DFT results

At the DFT (PBEsol) level, B2 CoFe shows a conventional cell volume (Z = 1) of 21.97 Å³.
According to r2SCAN+rVV10, triclinic Pd3As5Br21 in No. 2 has a unit cell volume of 1806 Å³ and a number of formula units Z of 2.
At the r2SCAN meta-GGA level, monoclinic ZnGaSbS in No. 8 shows a cell volume (Z = 2) of 195.5 Å³.
According to r2SCAN+rVV10, hexagonal Sc3In has a unit cell volume (Z = 2) of 183.8 Å³.
At the r2SCAN meta-GGA level, tetragonal Pb5S4Se in No. 139 shows a cell volume of 544.7 Å³ and a number of formula units Z of 2.
At the PET-OMAD-S (machine-learned potential) level, orthorhombic scandium digermanide (ScGe2) in No. 63 shows a unit cell volume of 212.8 Å³, a number of formula units Z of 4 and a volume per atom of 17.73 Å³.
According to DFT (PBEsol), La6UO12 in R-3 has a volume of the unit cell (hexagonal axes) of 926.2 Å³ and a number of formula units Z of 3.
According to r2SCAN meta-GGA, KRh2As2 in I4/mmm has a cell volume V (Z = 2) of 214.5 Å³.
According to r2SCAN meta-GGA, Ba3Sn3Bi4 in P21/m has a cell volume V of 757.6 Å³ and a number of atoms in the cell of 20.
According to r2SCAN meta-GGA, orthorhombic HfZr2P in No. 63 has a unit cell volume (Z = 4) of 315.7 Å³.
At the r2SCAN meta-GGA level, tetragonal MgV2Ga4 in No. 139 shows a unit cell volume (Z = 2) of 215.5 Å³.
At the PET-OMAD-S (machine-learned potential) level, CuAu-I ordered InGaAs2 in No. 115 shows a cell volume of 101.7 Å³ and a number of formula units Z of 1.
At the DFT-LDA level, Ta2AuAl in I4/mmm shows a volume of the conventional unit cell (Z = 2) of 129.4 Å³ and a volume per atom of 16.18 Å³.
According to r2SCAN meta-GGA, trigonal K3Ni3Ta3SiO17 in No. 156 has a unit cell volume (Z = 1) of 288.9 Å³.
According to DFT (PBE), cubic titanium (Ti) in No. 225 has a unit cell volume of 69.36 Å³ and a number of atoms in the cell of 4.
At the r2SCAN meta-GGA level, Y2Zr2O7 in Fd-3m shows a conventional cell volume (88 atoms) of 1155 Å³.